trigonal AlGeO₃ (space group P3̄1m) by HSE06 hybrid DFT -> calculated bandgap energy 5.04 eV
delta-ATH by r2SCAN+rVV10 -> calculated bandgap energy 6.72 eV
orthorhombic CaMg₂S₃ (0 1 0) (space group Immm), t_film = 8.1 Å by HSE06 hybrid DFT -> calculated bandgap energy 4.10 eV
Sc4Ru7Si6 (space group Im-3m) by r2SCAN meta-GGA -> calculated bandgap energy 0.00 eV
rhombohedral MgMnF₆ (space group R3̄) by GW (G₀W₀@r2SCAN) -> calculated bandgap energy 6.46 eV
α-germanium by r2SCAN0 -> calculated bandgap energy 1.55 eV
hexagonal Ba₃RhC₃N₃ (0001) (space group P6₃/m), t_film = 5.7 Å by HSE06 hybrid DFT -> calculated bandgap energy 0.53 eV
antifluorite dimagnesium germanide (1 1 1), t_film = 14.7 Å by r2SCAN meta-GGA -> calculated bandgap energy 0.72 eV; vs expt.: bulk Mg2Ge (CaF2 type, Fm-3m): band gap 0.57 eV (indirect, optical)